Formula	Symmetry	Method	Lowest zone-centre optic mode frequency (negative when imaginary) [cm⁻¹]	Direction-averaged optical dielectric constant	Directionally averaged lattice thermal conductivity κ_L at 300 K [W/(m·K)]	Lattice thermal conductivity κ_⊥ (normal to c) at 300 K [W/(m·K)]	c-axis lattice thermal conductivity at 300 K [W/(m·K)]	Isotopically pure lattice thermal conductivity κ_pure at 300 K, averaged over x, y and z [W/(m·K)]
Ba2TeCl2	P-3m1	DFT-PBEsol	62.74	4.184	2.761	2.736	2.812	2.782